Q: What does DFT-r2SCAN give for tetragonal La2RhPt3Si4 (space group P-4m2)?
A: The hydrostatic bulk modulus is 152 GPa.

Q: What does r²SCAN+U give for CaMg30MnO32 (space group P4/mmm)?
A: The site moments (Mn) is 4.09 μB.